DFT results

[r2SCAN+rVV10] Co₄Zn₃Sn (space group I4/mmm): unit cell volume (16 atoms) = 192.9 Å³
[PBE] CuCr₂S₄ (space group C2/m): unit cell volume = 224.7 Å³, number of atoms in the cell = 14, volume per atom = 16.05 Å³
[PBEsol] Sn₅PbS₄Se₂ (space group Amm2): conventional cell volume (24 atoms) = 597.5 Å³
[PBE] AlN (space group F-43m): conventional cell volume = 85.37 Å³, number of formula units Z = 4
[r2SCAN+rVV10] C₁₆H₁₂N₂O₆Zn (space group P-1): volume of the unit cell = 750.4 Å³, number of atoms in the cell = 74
[r²SCAN] Ba₂Cd₃Sb₄ (space group C222): unit-cell volume = 585.0 Å³, number of formula units Z = 2
[r²SCAN] Ir₄PdAuZn₆ (space group I4/mmm): conventional cell volume (Z = 2) = 333.2 Å³, volume per atom = 13.88 Å³
[rev-vdW-DF2] IBr (space group Cmcm): unit-cell volume = 291.5 Å³, number of atoms in the cell = 8, volume per atom = 36.44 Å³
[r2SCAN+U+rVV10] Al₂TiI₆Br₂ (space group C2/m): unit cell volume (Z = 2) = 831.6 Å³
[LDA] SrRuIrSe6 (space group P312): unit cell volume (Z = 1) = 197.9 Å³
[PET-OMat-S (machine-learned potential)] Ge₂Si₃ (space group Imm2): unit cell volume = 432.4 Å³, number of formula units Z = 4
[r²SCAN] BaNi₅InP₂ (space group P4/mmm): conventional cell volume (Z = 1) = 142.6 Å³
[PET-OMat-S (machine-learned potential)] Al₃BP₃As (space group Pmm2): cell volume (Z = 1) = 151.0 Å³
[PBEsol] Na₇InS₃ (space group I4/mmm): unit cell volume = 1035 Å³, number of formula units Z = 4
[HSE06] CuScO₂ (space group R-3m): volume of the conventional unit cell (hexagonal axes, 12 atoms) = 131.4 Å³
[rev-vdW-DF2] NbP (space group I41md): unit cell volume = 128.8 Å³, number of formula units Z = 4
[r²SCAN] HfZr (space group P-6m2): unit cell volume = 134.9 Å³, number of formula units Z = 3
[r²SCAN] KMnS₂ (space group I-4m2) (remark: not the ground state): cell volume = 185.5 Å³, number of formula units Z = 2
[PBEsol] In₂Al₂P₃As (space group P-4m2): unit-cell volume = 187.0 Å³, number of formula units Z = 1
[r2SCAN+U] Pb₂MnSiO₆ (space group C2/c): volume of the conventional unit cell = 557.6 Å³, number of formula units Z = 4
[r2SCAN+D3(BJ)] As2Se3 (space group C2/m): volume of the unit cell (Z = 4) = 479.7 Å³
[r2SCAN+D3(BJ)-ATM+SOC] HfTiB4 (space group Immm): conventional cell volume = 110.1 Å³, number of formula units Z = 2
[PBEsol] V₅WC₃ (space group P3m1): unit cell volume = 98.07 Å³, number of atoms in the cell = 9
[r²SCAN] Heusler HoAu₂In (remark: doubtful: the cell isn't fully relaxed): cell volume = 338.9 Å³, number of atoms in the cell = 16, volume per atom = 21.18 Å³
[PET-OMAD-S (machine-learned potential)] γ-Nb₅Si₃: cell volume V = 255.9 Å³, number of formula units Z = 2
[HSE06] La2YFe3Si6 (space group C2/m): volume of the conventional unit cell = 412.9 Å³, number of atoms in the cell = 24
[r²SCAN] MnPt5As (space group P4/mmm): volume of the unit cell = 110.7 Å³, number of atoms in the cell = 7, volume per atom = 15.81 Å³
[PET-OMat-S (machine-learned potential)] Ni₂AuCuSn₄ (space group P-3m1): cell volume = 153.3 Å³, number of atoms in the cell = 8, volume per atom = 19.17 Å³
[PET-OMat-S+D3(BJ) (machine-learned potential)] In3AlAs4 (space group P-43m): cell volume (8 atoms) = 215.8 Å³
[SevenNet-l3i5 (machine-learned potential)] CdZnSi₂Sb₄ (space group I-4): conventional cell volume (16 atoms) = 473.6 Å³
[rev-vdW-DF2] Ta₃S₂ (space group I4/mmm): cell volume V = 172.5 Å³, number of atoms in the cell = 10, volume per atom = 17.25 Å³
[r2SCAN+U] Li₂FeVO₄ (space group P1): unit cell volume (16 atoms) = 141.4 Å³